compound & symmetry & functional & result \\
\hline
AlBN2 & P3m1 & PET-OMat-S (machine-learned potential) & volume of the unit cell 33.44 Å³; number of formula units Z 1 \\
monoclinic Na$_4$GaBr$_5$ & C2/m & DFT-LDA & volume of the unit cell 505.0 Å³; number of atoms in the cell 20 \\